DFT results

We ran r2SCAN+rVV10 on trigonal La3SbTe2 (P-3m1) and found that its mean imaginary dielectric constant ε₂ due to interband transitions at wavelengths of 800 to 2500 nm is 1.4.

We ran r2SCAN meta-GGA on monoclinic NiCa3Si3 (C2/m) and found that its mean imaginary dielectric constant ε₂ due to interband transitions at wavelengths of 800 to 2500 nm is 14.

We ran r2SCAN meta-GGA on tetragonal AlPt2TiCa (I-4m2) and found that its mean imaginary dielectric constant ε₂ due to interband transitions at wavelengths of 800 to 2500 nm is 28.

We ran r2SCAN meta-GGA on tetragonal ZrP2 (P4/nmm) and found that its mean imaginary dielectric constant ε₂ due to interband transitions at wavelengths of 800 to 2500 nm is 15.

When tetragonal Zr3Te2 (I4/mmm) is calculated with r2SCAN+rVV10, the mean imaginary dielectric constant ε₂ due to interband transitions at wavelengths of 800 to 2500 nm is 12.

When orthorhombic CuAu2Si (Imm2) is calculated with r2SCAN meta-GGA, the mean imaginary dielectric constant ε₂ due to interband transitions at wavelengths of 800 to 2500 nm is 38.

When Ca2InSi (P21/m) is calculated with r2SCAN meta-GGA, the mean imaginary dielectric constant ε₂ due to interband transitions at wavelengths of 800 to 2500 nm is 8.0.

We ran r2SCAN meta-GGA on tetragonal Zn3RhHf4 (P4/mmm) and found that its mean imaginary dielectric constant ε₂ due to interband transitions at wavelengths of 800 to 2500 nm is 32.

When orthorhombic ordered Hf0.6Zr0.4 (Cmcm) is calculated with r2SCAN meta-GGA, the mean imaginary dielectric constant ε₂ due to interband transitions at wavelengths of 800 to 2500 nm is 36.

We ran r2SCAN+rVV10 on NbVCSe2 (P3m1) and found that its mean imaginary dielectric constant ε₂ due to interband transitions at wavelengths of 800 to 2500 nm is 22.

When Ni3InSnS2 (R-3m) is calculated with r2SCAN meta-GGA, the mean imaginary dielectric constant ε₂ due to interband transitions at wavelengths of 800 to 2500 nm is 26.

We ran r2SCAN meta-GGA on Zr2Rh2Sn (P4/mbm) and found that its mean imaginary dielectric constant ε₂ due to interband transitions at wavelengths of 800 to 2500 nm is 48.